DFT results

trigonal In2CuAu3Sn3 in No. 156 was studied in PBEsol, where its cell volume (9 atoms) equals 202.4 Å³ and its volume per atom equals 22.49 Å³. tetragonal TaRe2 in No. 139 was studied in PBE, where its cell volume (6 atoms) equals 95.11 Å³. Within PET-MAD-S 1.6+D3(BJ) (machine-learned potential), Ga3AlSe3S in P3m1 is found to have a cell volume of 378.6 Å³ and a number of formula units Z of 2. InGa6P5As2 in R3m was studied in PBEsol, where its cell volume (hexagonal axes) equals 904.3 Å³, its number of atoms in the cell equals 42 and its volume per atom equals 21.53 Å³. Lu3BC3 in P4/mmm was studied in r2SCAN, where its cell volume equals 97.02 Å³ and its number of formula units Z equals 1. tetragonal Sc3S4 in No. 139 was studied in r2SCAN, where its cell volume equals 275.5 Å³ and its number of atoms in the cell equals 14. Within MACE-MPA-0+D3(BJ) (machine-learned potential), hexagonal WS2 in No. 194 is found to have a cell volume (6 atoms) of 107.6 Å³. Within r2SCAN, cubic Os4AlSi3 in No. 229 is found to have a cell volume (16 atoms) of 204.2 Å³.